Calculated properties

When IrCo2RuSi4 [Pmmm] (at 10 GPa) is calculated with MVS, the near-Fermi-level density of states (DOS, window half-width ≈ 0.2 eV) is 0.456 states/eV per atom.
When Au2PdSn2 [C2/c] is calculated with r²SCAN, the electron occupation of the 4d subshell per palladium atom is 9.4, the normalized first moment of the occupied Pd 4d projected density of states about EF is -3.02 eV, the electron occupation of the 5d subshell per gold atom is 9.7, the normalized first moment of the occupied Au 5d projected density of states about EF is -4.77 eV, the electron occupation of the 5s subshell per tin atom is 1.6 and the normalized first moment of the occupied Sn 5s projected density of states about EF is -6.98 eV.